First-principles data

Q: What does r2SCAN give for CoRu₇ (space group P6̄m2)?
A: The asymptotic Curie temperature is -212 K.

Q: What does r²SCAN+U give for MgCoSnF6 (space group P312)?
A: The asymptotic Curie temperature is -1.7 K.

Q: What does r²SCAN+U give for NiCO₃ (space group Pna2₁)?
A: The asymptotic Curie temperature is -29 K.

Q: What does r2SCAN give for YTiAs (space group I4/mmm) (remark: With all its spins parallel, the crystal lies 28 meV per spin above this order in r2SCAN, which is far more than in the model. So its spins don't follow the model, and none of these values can be relied on)?
A: The asymptotic Curie temperature is -24 K.

Q: What does r²SCAN+U give for Cd2CoF6 (space group P42/mnm)?
A: The asymptotic Curie temperature is -1.3 K.

Q: What does r2SCAN give for Ba8Ni6N7 (space group C2/c)?
A: The asymptotic Curie temperature is 30 K.

Q: What does r²SCAN+U give for SrCr₂PaO₈ (space group I4̄m2)?
A: The asymptotic Curie temperature is -12 K.

Q: What does r²SCAN+U give for olivine-type CoPO₄?
A: The asymptotic Curie temperature is -201 K.

Task: estimate the r²SCAN+U result for MnSn₂F₆ (space group C2/c).
Answer: asymptotic Curie temperature 2.6 K